Computed values

orthorhombic SrTb2O4 (Pnma, No. 62) by r2SCAN -> vibrational entropy (50 K) 14.0 J/(mol K), vibrational entropy (100 K) 48.3 J/(mol K), vibrational entropy (200 K) 117.6 J/(mol K), vibrational entropy (298 K) 172.2 J/(mol K), vibrational entropy (600 K) 283.5 J/(mol K), vibrational entropy (1000 K) 370.3 J/(mol K)
Mg2Au8Zn (Immm) by r2SCAN -> energy above hull 31 meV/atom, cohesive energy 3.25 eV/atom, states at Fermi level 0.23 per eV per atom, unenhanced Sommerfeld coefficient 6.1 mJ/(mol K²), density 14.55 g/cm³, formation energy with spin-orbit coupling -0.316 eV/atom
orthorhombic GaAl2N3 (Imm2, No. 44) by r2SCAN -> lowest optical phonon at the zone centre (negative if imaginary) 217.6 cm⁻¹, mean linear thermal expansion coefficient at 300 K 3.123 10⁻⁶/K, mean Grüneisen parameter at 300 K 0.798, heat capacity at constant pressure at 300 K 94.56 J/(mol K), entropy at 298.15 K 70.86 J/(mol K)
trigonal Y6MnSn2S14 (P3, No. 143) by r2SCAN -> isochoric heat capacity (50 K) 140 J/(mol K), isochoric heat capacity (100 K) 320 J/(mol K), isochoric heat capacity (200 K) 476 J/(mol K), isochoric heat capacity (298 K) 524 J/(mol K), isochoric heat capacity (600 K) 561 J/(mol K), isochoric heat capacity (1000 K) 568 J/(mol K)